Computed values

Zn2Y (Imma) by DFT-PBEsol -> logarithmic mean energy of the phonons that couple 13.0 meV, London penetration depth without defects 58 nm, coherence length without defects 956 nm, product of λ and the phonons' mean square energy 94 meV²
CdPdBa2 (Amm2) by DFT-PBEsol -> logarithmic mean energy of the phonons that couple 5.8 meV, London penetration depth without defects 74 nm, coherence length without defects 2903 nm, product of λ and the phonons' mean square energy 22 meV²
rocksalt tin monoarsenide by DFT-PBEsol -> logarithmic mean energy of the phonons that couple 13.8 meV, London penetration depth without defects 27 nm, coherence length without defects 1931 nm, product of λ and the phonons' mean square energy 104 meV²
Al3SrSi (P4/mmm) by DFT-PBEsol -> logarithmic mean energy of the phonons that couple 17.4 meV, London penetration depth without defects 51 nm, coherence length without defects 275 nm, spread of the superconducting gap over the Fermi surface 37 %, product of λ and the phonons' mean square energy 323 meV²
Na2Ra (P63/mmc) by DFT-PBEsol -> logarithmic mean energy of the phonons that couple 5.8 meV, product of λ and the phonons' mean square energy 12 meV²
TcTaHf (Cmcm) by DFT-PBEsol -> logarithmic mean energy of the phonons that couple 16.1 meV, London penetration depth without defects 44 nm, coherence length without defects 553 nm, spread of the superconducting gap over the Fermi surface 78 %, product of λ and the phonons' mean square energy 153 meV², depairing current density without defects 10 MA/cm²
Ca2Au2PbBi (P3m1) by DFT-PBEsol -> logarithmic mean energy of the phonons that couple 7.4 meV, product of λ and the phonons' mean square energy 34 meV²